formula  symmetry  theory  V-site μ_spin magnitude (incl. SOC) [μ_B]
tetragonal V2WO6  P42/mnm  r²SCAN+U  1.51